Computed values

With r2SCAN+U, we obtain for a random alloy of LuNi0.25Co0.75O3 (Pnma) a mean nearest-neighbour Ni–O distance of 1.96 angstrom and a mean nearest-neighbour Co–O distance of 1.94 angstrom.

With r²SCAN, we obtain for a substitutionally disordered alloy of MnAl$_{0.5}$Ir$_{0.5}$ (P4/mmm) a mean nearest-neighbour Mn–Al distance of 2.71 angstrom, a mean nearest-neighbour Mn–Ir distance of 2.68 angstrom, an average Al–Al nearest-neighbor distance of 2.79 angstrom, a mean nearest-neighbour Al–Ir distance of 2.66 angstrom and an average Ir–Ir nearest-neighbor distance of 2.76 angstrom.

Calculations on a substitutionally disordered alloy of Ni$_{0.75}$Mg$_{0.25}$WO$_{4}$ (P2/c) with r2SCAN+U yield a mean nearest-neighbour Ni–O distance of 2.07 angstrom and a mean nearest-neighbour Mg–O distance of 2.08 angstrom.